First-principles data

Q: What does HSEsol give for Ag3CuSe2 (R-3m)?
A: The computed E_gap is 2.20 eV.

Task: estimate the PBEsol result for Nb2PtCo3 (R-3m) (+2% uniaxial strain along [1-100], other dimensions held).
Answer: computed E_gap 0.00 eV

Task: estimate the r2SCAN+rVV10 result for ordered VSe1.5S0.5 (Pm).
Answer: average partial charge on vanadium by Bader partitioning 1.44 e, average partial charge on selenium by Bader partitioning -0.67 e and average partial charge on sulfur by Bader partitioning -0.88 e

Task: estimate the HSE06+SOC result for Zr2TiNi4Sb4 (I-42m).
Answer: undoped thermopower at 600 K with ∇T along a 258 μV/K, undoped thermopower at 900 K with ∇T along a 112 μV/K, thermopower S (undoped, c direction, 600 K) -715 μV/K and thermopower S (undoped, c direction, 900 K) -456 μV/K

Q: What does r²SCAN give for Sm2Ta3O8S2 (Pnnm)?
A: The density is 8.05 g cm⁻³ and the energy relative to the most stable decomposition products is -6 meV atom⁻¹.

Task: estimate the r²SCAN result for ordered Ta0.5Nb0.5As2 (Cm) (+3% uniaxial strain along [001], other dimensions held).
Answer: minimum optical phonon frequency ω_min at the Γ point (imaginary modes negative) 124.3 1/cm

Task: estimate the BLYP result for NbCoCu4 (F-43m).
Answer: formation energy per atom 0.11 eV per atom

Q: What does r²SCAN give for Ca6PtAu (Amm2)?
A: The volume is 31.9 Å³/atom.

Q: What does r2SCAN+U+rVV10 give for lithiophorite (LiMn3Al2O6(OH)6)?
A: The Al quadrupolar coupling constant C_Q (absolute value) is 1.55 MHz and the highest pure quadrupole resonance frequency of aluminum is 0.463 MHz.

Task: estimate the r2SCAN+U shifted to the HSE06 gap result for silver cobalt oxide (P63/mmc).
Answer: direct absorption onset at α = 1 μm⁻¹ 3.52 eV, computed optical absorption onset relative to E_g 0.78 eV, direct absorption onset at α = 10 μm⁻¹ 3.65 eV, direct-transition absorption coefficient α(589 nm) 0.00 per μm and theoretical maximum power conversion efficiency of a 0.5 μm thick solar cell from direct absorption 0.9 %

Q: What does HSE06 give for RbSc(CO3)2 (R-3)?
A: The computed lowest direct bandgap is 5.44 eV and the computed fundamental gap including spin–orbit effects is 5.44 eV.

Task: estimate the r2SCAN+rVV10 result for W2CoPtSi2 (R-3m).
Answer: formation energy per atom 0.35 eV per atom